DFT results

| compound | space group | functional | result |
|---|---|---|---|
| molybdenum boride Mo3B4 | No. 71 | r2SCAN | unit cell volume (14 atoms) 134.5 Å³; volume per atom 9.604 Å³ |
| MgCdZnSe2S | No. 1 | r2SCAN | unit cell volume 295.7 Å³; number of atoms in the cell 12 |
| molybdenum carbide Mo6C5 | No. 12 | r2SCAN+rVV10 | unit cell volume (22 atoms) 247.4 Å³ |
| Al8P5As3 | No. 6 | GFN1-xTB (tight binding) | unit cell volume 343.0 Å³; number of formula units Z 1 |